tetragonal strontium titanium oxide (I4/mcm), Fe incorporated on the Ti sublattice; r2SCAN (remark: sensitive to the host's soft mode; the perfect host can distort, which the reference lacks); metastable (0/+1) donor level above the valence band: 0.89 eV; metastable (-1/0) acceptor level above the valence band: 0.83 eV
LaInO3 (P63/mmc), at 4 GPa; PBEsol0; theoretical energy gap: 4.32 eV
Ca2GeP2 (P21/c); r2SCAN; G-modulus: 32.1 GPa; Young's modulus E: 79.8 GPa; negative ratio of transverse to axial strain: 0.24; mass density: 3.14 g/cm^3; incompressibility K: 51.3 GPa; universal elastic anisotropy (AU): 0.72
silver(II) fluorosulfate (AgS2O6F2) (P21/c), (100) facet, O termination above SO, from the bulk band edges; HSE06; surface ionization potential: 9.64 eV
MgNi2Si2 (I4/mmm); r2SCAN; partial DOS of Ni 3d states at EF per eV and Ni atom: 0.57; partial DOS of Si 3p states at EF per eV and Si atom: 0.41
Fr4I3Cl (Cmmm); r2SCAN+rVV10; VB1–VB2 splitting: 0.01 eV
Th2Zn17-type Dy2Zn17; r2SCAN; B0: 97 GPa
Ce2Fe17N3 (R-3m); r2SCAN + spin-orbit coupling; orbital contribution to the Ce magnetic moment with spins oriented along the c axis: -0.200 μ_B; orbital contribution to the N magnetic moment with spins oriented along the c axis: 0.001 μ_B; local orbital moment on Ce for spin quantisation along the a axis: -0.231 μ_B; local orbital moment on N for spin quantisation along the a axis: 0.002 μ_B